Computed values

CuRe2O8 (P-1) was studied in HSE06 hybrid DFT, where its maximum magnitude of the atomic-sphere moment μ(Cu) equals 0.79 Bohr magnetons.
Within r2SCAN meta-GGA, V3Fe2Ru2 (R-3m) is found to have a distance between nearest vanadium atoms of 2.52 Å, a distance between the nearest vanadium and iron atoms of 2.54 Å and a distance between the nearest vanadium and ruthenium atoms of 2.55 Å.
Within r2SCAN meta-GGA, Ag5Zn4In (P4/mmm) is found to have an unscreened Drude plasma energy of 8.24 eV, a lowest principal unscreened plasma frequency of 7.17 eV, a lowest plasmon frequency of 9.74 eV, a −Re(ε)/Im(ε) at a wavelength of 633 nm of 0.91, an αs (opaque sample) of 20 % and a T_lum (film thickness 10 nm) of 22 %.
Within r²SCAN+rVV10, Y5Bi4Se (I4/m) is found to have a volume of 29.7 A^3/atom.
Within r2SCAN meta-GGA, a 2D sheet of HfSbSe4 (C2/m) (2 layers thick) is found to have a D(E) averaged from about 0.2 eV below to about 0.2 eV above EF of 0.321 states/eV per atom.
Within PET-OMat-S (machine-learned potential), ordered InSb0.75As0.25 (P3m1) (remark: metallic, and in good metals electrons carry most of the heat; the lattice part leaves out scattering by electrons, so may be too high) is found to have a κl,avg (300 K) of 7.661 W m⁻¹ K⁻¹, a basal-plane (⊥ c) lattice thermal conductivity at T = 300 K of 7.844 W m⁻¹ K⁻¹, a κph ∥ c at 300 K of 7.296 W m⁻¹ K⁻¹ and a Tr(κL)/3 at 300 K with zero isotopic mass variance of 7.684 W m⁻¹ K⁻¹.
InI (Cmcm) was studied in QSGW with the vertex, where its Eg (QSGW with vertex corrections) equals 2.21 eV and its lowest direct QP bandgap (QSGW incl. vertex correction) equals 2.21 eV.
Within r²SCAN+U, Cs3CuCd2F9 (C2/m) is found to have a per-atom electron population of the occupied Cs(5p) states of 6.0, a mean energy of the filled cesium 5p states measured from the valence band edge of -5.30 eV, a per-atom electron population of the occupied Cu(3d) states of 9.1, a mean energy of the filled copper 3d states measured from the valence band edge of -2.86 eV, a per-atom electron population of the occupied Cd(4d) states of 9.9 and a mean energy of the filled cadmium 4d states measured from the valence band edge of -5.81 eV.
LiBa2NpS6 (C2/m) was studied in r²SCAN+rVV10, where its electronic density of states N(EF) with SO coupling equals 0.47 per eV per atom.
Within r²SCAN + spin-orbit coupling, positive charge carriers (holes) in ruarsite (RuAsS) (remark: The undoped crystal's own electrons and holes change the coefficient by 10 μV/K or more up to 10¹⁹ per cm³ at 900 K, and the second set's often at heavier doping and lower temperature too. Those values hang on the gap, and on giving electrons and holes the same relaxation time. r2SCAN usually makes a gap too narrow. HSE06 gives these bands a gap of 1.51 eV) is found to have a peak relaxation-time-normalized power factor at 300 K of 32 ×10¹⁰ W/(m K² s), a peak relaxation-time-normalized power factor at 600 K of 57 ×10¹⁰ W/(m K² s) and a peak relaxation-time-normalized power factor at 900 K of 65 ×10¹⁰ W/(m K² s).
SrPdPtSn (R3m) was studied in r2SCAN meta-GGA, where its dip position in the reflection spectrum equals 400 nm and its reflectance R(λ_dip) equals 29 %.
NaAu3O4 (Pm-3n) was studied in r²SCANh, where its volumetric mass density equals 10.92 g/cm3 and its decomposition energy (negative if stable) equals 70 meV/atom.